First-principles data

AuPdSn2 intermetallic (P-3m1)
functional: PET-OMat-S (machine-learned potential)
volume of the unit cell: 88.62 Å³
number of formula units Z: 1

MgHg2Se3 (magnesium mercury selenide) (Cc)
functional: TM
volume of the unit cell (Z = 4): 673.1 Å³